Computed values

compound	symmetry	method	result	observed
monoclinic C4H4BrN2NaO3	C2/c	r2SCAN+rVV10	rigidity modulus 11.0 GPa; tensile modulus 28.5 GPa; lateral contraction ratio ν 0.30; density 2.27 g/cm³; modulus of hydrostatic compression 21.3 GPa; universal elastic anisotropy index 1.4	-
trigonal Cr4V2O9	P-3c1	r2SCAN+U	rigidity modulus 93.8 GPa; tensile modulus 248 GPa; lateral contraction ratio ν 0.32; density 5.09 g/cm³; modulus of hydrostatic compression 230 GPa; universal elastic anisotropy index 0.04	-
Sr2Au4Zn3Al	P-4m2	r2SCAN	rigidity modulus 17.9 GPa; tensile modulus 49.7 GPa; lateral contraction ratio ν 0.39; density 9.26 g/cm³; modulus of hydrostatic compression 76.1 GPa; universal elastic anisotropy index 1.7	-
triclinic Sb2(HPO3)3	P-1	r2SCAN	rigidity modulus 12.6 GPa; tensile modulus 31.1 GPa; lateral contraction ratio ν 0.23; density 3.31 g/cm³; modulus of hydrostatic compression 14.8 GPa; universal elastic anisotropy index 2.4	density = 3.33 g/cm³ (triclinic, single crystal)
monoclinic Sc2GaAlTe6	P2_1/m	r2SCAN	rigidity modulus 15 GPa; tensile modulus 37 GPa	-
monoclinic Sr2Au3Si	Cm	r2SCAN	rigidity modulus 28 GPa; tensile modulus 72 GPa	-
rhombohedral La6PtO12	R-3	r2SCAN	rigidity modulus 51.1 GPa; tensile modulus 135 GPa; lateral contraction ratio ν 0.32; density 6.63 g/cm³; modulus of hydrostatic compression 125 GPa; universal elastic anisotropy index 0.04	-
monoclinic Au3Ga2Bi2	C2/m	r2SCAN	rigidity modulus 13.1 GPa; tensile modulus 36.5 GPa; lateral contraction ratio ν 0.40; density 11.3 g/cm³; modulus of hydrostatic compression 54.9 GPa; universal elastic anisotropy index 3.9	-
cubic La3GaI3	I4_132	r2SCAN+rVV10	rigidity modulus 18.3 GPa; tensile modulus 46.2 GPa; lateral contraction ratio ν 0.26; density 5.61 g/cm³; modulus of hydrostatic compression 32.1 GPa; universal elastic anisotropy index 1.8	-
tetragonal Sc5Bi4Se	I4/mmm	r2SCAN	rigidity modulus 39 GPa; tensile modulus 97 GPa	-
hexagonal Co3InSn2	P6/mmm	r2SCAN	rigidity modulus 66 GPa; tensile modulus 164 GPa	-
orthorhombic TmPtAl	Pnma	r2SCAN	rigidity modulus 43.1 GPa; tensile modulus 116 GPa; lateral contraction ratio ν 0.35; density 11.4 g/cm³; modulus of hydrostatic compression 128 GPa; universal elastic anisotropy index 0.85	-
monoclinic TiTaO4	Pc	r2SCAN+U	rigidity modulus 80.9 GPa; tensile modulus 215 GPa; lateral contraction ratio ν 0.33; density 7.18 g/cm³; modulus of hydrostatic compression 205 GPa; universal elastic anisotropy index 0.44	-
LaPd5Sb	R-3	r2SCAN+rVV10	rigidity modulus 35 GPa; tensile modulus 97 GPa	-
tetragonal Ga2GeS	I-42d	r2SCAN	rigidity modulus 38.4 GPa; tensile modulus 96.2 GPa; lateral contraction ratio ν 0.25; density 4.59 g/cm³; modulus of hydrostatic compression 64.6 GPa; universal elastic anisotropy index 0.58	-
rhombohedral BaMn(CO3)2	R-3	r2SCAN+U	rigidity modulus 25.8 GPa; tensile modulus 69.2 GPa; lateral contraction ratio ν 0.34; density 4.00 g/cm³; modulus of hydrostatic compression 65.4 GPa; universal elastic anisotropy index 3.0	-